Simulation summary

rock-salt tantalum carbide (space group Fm-3m, No. 225)
functional: the RPA on the bulk modulus (on r2SCAN's orbitals)
B_0 (RPA): 342 GPa
measured: bulk modulus = 330 GPa

tetragonal copper aluminum ditelluride (space group I-42d, No. 122)
functional: the RPA on the bulk modulus (on r2SCAN's orbitals)
B_0 (RPA): 57 GPa